| formula | symmetry | system | theory | remark | result | experiment |
|---|---|---|---|---|---|---|
| Ti₂Ga₃Al₄ | C2/m | - | r2SCAN | - | unscreened plasma energy of the conduction electrons 3.38 eV; smallest principal value of unscreened ħω_p 3.13 eV; lowest bulk plasmon energy 16.17 eV; percentage of solar radiation absorbed by an opaque slab 42 %; visible light transmittance of a 10 nm film 13 %; width of the hyperbolic region 0.00 eV | - |
| La2Zn | I4/mmm | - | r2SCAN | - | C11 67.0 GPa; C12 22.9 GPa; C13 25.0 GPa; C33 49.0 GPa; C44 30.6 GPa; C66 24.0 GPa | - |
| GdFe₄B | P6/mmm | - | r2SCAN | metallic, and in good metals electrons carry most of the heat | ratio of bulk modulus to shear modulus 1.71; longitudinal wave velocity 5.62 km s⁻¹; shear wave velocity 3.22 km s⁻¹; mean sound speed 3.58 km s⁻¹; Debye temperature 451 K; minimum lattice contribution to the thermal conductivity 1.2 W m-1 K-1 | - |
| NaAg2UCl8 | P-1 | - | HSE06 | - | maximum absolute local magnetic moment on U (atomic-sphere integration) 1.07 Bohr magnetons | - |
| Cs₄PbNp₃O₁₂ | Im3̄m | - | r2SCAN | - | net spin moment 0.00 μB per atom | - |
| Li₃InO₃ | R3̄ | interstitial hydrogen | r2SCAN+rVV10, against HSE06's band edges | - | donor ionization energy ΔED from the conduction band edge 0.18 eV; acceptor ionisation energy (EA − EV) 4.65 eV; energy separation between the deepest defect level and the nearest band edge 0.18 eV; H⁺ interstitial formation energy at the top of the valence band (chemical potential from H₂ gas) -2.62 eV | - |
| Na₄Cd₂Si₃O₁₀ | C2/c | - | r2SCAN | - | energy above the ground-state hull 0.0 meV per atom; atomisation energy per atom 4.95 eV/atom; crystallographic density Dx 3.71 g cm⁻³ | density 3.71 g/cm³ (X-ray diffraction) |
| PuPO | Cmcm | - | r2SCAN | - | energy above the ground-state hull 0.0 meV per atom; atomisation energy per atom 5.48 eV/atom; crystallographic density Dx 9.75 g cm⁻³ | - |
| C₅H₈N₁₀ | P2₁ | - | r2SCAN+rVV10 | - | bulk modulus B 16 GPa | - |
| PtIn₆Ge₂O₉ | Fm3̄m | oxygen vacancy, Wyckoff site 4b, x = 0.5, y = 0.5, z = 0.5 | DD-RSH-CAM | further charges may be stable | transition level ε(2+/+) measured from the VBM 1.74 eV; transition level ε(2+/+) measured down from the CBM 1.09 eV; transition level ε(+/0) measured from the VBM 2.06 eV; transition level ε(+/0) measured down from the CBM 0.78 eV | - |
| M'-YTaO4 | P2/c | W on Ta's site | HSE06 | - | transition level ε(+/0) measured from the VBM 3.70 eV; transition level ε(+/0) measured down from the CBM 1.98 eV; transition level ε(0/-) measured from the VBM 4.61 eV; transition level ε(0/-) measured down from the CBM 1.06 eV; transition level ε(-/3-) measured from the VBM 5.59 eV; transition level ε(-/3-) measured down from the CBM 0.08 eV | - |
| Hf6C2N3 | P-31m | - | PBEsol | - | bulk modulus B 230 GPa | - |
| LaTi₇N₈ | Fm3̄m | - | r2SCAN | - | theoretical band-gap energy 0.00 eV | - |
| K₃AgPu₂S₆ | C2/m | - | r2SCAN+rVV10 | - | hole mass along the a-axis 1.2 m_e; hole eff. mass (b direction) 7.4 m_e; effective mass of holes along c* 34 m_e | - |
| Ba₆Bi₂NS | Fm3̄m | - | r2SCAN+rVV10 | - | unscreened plasma energy of the conduction electrons 2.36 eV; lowest bulk plasmon energy 1.06 eV; width of the transparency window above the plasmon 0.60 eV; percentage of solar radiation absorbed by an opaque slab 67 %; visible light transmittance of a 10 nm film 45 %; mean ε2 over 800–2500 nm (interband only, no Drude term) 3.6 | - |
| Ba₂YTaO₆ | Fm3̄m | - | PBE | of the electrons alone, at long wavelengths | RI 2.14; birefringence Δn 0.000 | - |